DFT results

1. ZnY2O4 (space group Fd-3m): DFT-LDA unit cell volume (Z = 8) 761.2 Å³
2. Hf3CN2 (space group Immm): BEEF-vdW unit cell volume (Z = 2) 143.9 Å³
3. ZrTaC2 (space group R-3m): DFT (PBEsol) unit cell volume (hexagonal axes, Z = 3) 140.9 Å³
4. Sr3CaAu2Sb2 (space group P-4m2): SOGGA unit cell volume (8 atoms) 224.2 Å³
5. C8H9ClN2O3 (space group P-1): HSE06+D3 unit cell volume 472.5 Å³, number of atoms in the cell 46, volume per atom 10.27 Å³
6. Cd3Zn2S2Te3 (space group Imm2): r2SCAN meta-GGA unit cell volume 565.5 Å³, number of formula units Z 2
7. CrFeB8 (space group P2/m): DFT (PBEsol) unit cell volume 71.42 Å³, number of formula units Z 1, volume per atom 7.142 Å³
8. Ti3TaMn4 (space group Fmmm): SevenNet-0 (machine-learned potential) unit cell volume (64 atoms) 873.0 Å³
9. PbMg3SeTe3 (space group P3m1): PET-MAD-S 1.6 (machine-learned potential) unit cell volume (8 atoms) 276.6 Å³
10. cubic Laves phase SrPd2 (space group Fd-3m): optB86b-vdW unit cell volume 481.8 Å³, number of atoms in the cell 24, volume per atom 20.07 Å³
11. Cd3SnSeTe3 (space group R3m): MACE-MPA-0 (machine-learned potential) unit cell volume (hexagonal axes, Z = 3) 685.4 Å³
12. Hf3SnO8 (space group C222): MACE-MPA-0 (machine-learned potential) unit cell volume 341.1 Å³, number of atoms in the cell 24
13. thortveitite-type Mg2As2O7 (space group C2/m): r²SCAN+rVV10 unit cell volume 257.4 Å³, number of atoms in the cell 22
14. Ba2TeBr2 (space group R-3m): HSE06+D3(BJ) unit cell volume (hexagonal axes) 598.5 Å³, number of formula units Z 3, volume per atom 39.90 Å³
15. Fe3Al2Si3O12 (space group Ia-3d): rVV10 unit cell volume 1584 Å³, number of formula units Z 8
16. Sr11CaSi4Se10 (space group P2_1/m): r2SCAN meta-GGA unit cell volume 1552 Å³, number of formula units Z 2
17. InScAl2N4 (space group P3m1): DFT-LDA unit cell volume 98.62 Å³, number of formula units Z 1
18. ZnSc2In (space group Pmmm): MACE-MPA-0 (machine-learned potential) unit cell volume 83.07 Å³, number of atoms in the cell 4
19. NiCoF6 (space group P-1): r²SCAN+U unit cell volume (8 atoms) 90.40 Å³, volume per atom 11.30 Å³
20. Ni2CuSn (space group Fm-3m): SOGGA11 unit cell volume (Z = 4) 228.7 Å³
21. Ag6InPb (space group P4/mmm): PET-OMAD-S (machine-learned potential) unit cell volume (Z = 1) 148.2 Å³, volume per atom 18.53 Å³
22. Pt5Al (space group P-62m): DFT (PBEsol) unit cell volume (6 atoms) 89.01 Å³
23. PdAg4Zn4In (space group P4mm): r2SCAN meta-GGA unit cell volume (10 atoms) 160.1 Å³, volume per atom 16.01 Å³
24. L12 InPt3: AM05 unit cell volume (Z = 1) 63.18 Å³
25. BaCa3Ge2 (space group Pmc2_1): r2SCAN meta-GGA unit cell volume 369.7 Å³, number of formula units Z 2
26. Zr2InC (space group R3m): r²SCAN+SOC unit cell volume (hexagonal axes) 220.8 Å³, number of atoms in the cell 12
27. BaCd2P2 (space group P-3m1): HSEsol unit cell volume 123.9 Å³, number of atoms in the cell 5, volume per atom 24.78 Å³
28. Ru4ZnGa5 (space group P4/mmm): PET-MAD-S 1.6 (machine-learned potential) unit cell volume (Z = 1) 137.5 Å³
29. Al2BSb3 (space group P3m1): DFT-LDA unit cell volume 147.7 Å³, number of atoms in the cell 6
30. wurtzite BN: r2SCAN meta-GGA unit cell volume (Z = 2) 23.59 Å³, volume per atom 5.898 Å³
31. C10H3Br2Cl2IN2 (space group P1): r²SCAN+rVV10 unit cell volume (40 atoms) 654.3 Å³
32. LaYMg (space group I4mm): r2SCAN meta-GGA unit cell volume 191.2 Å³, number of formula units Z 2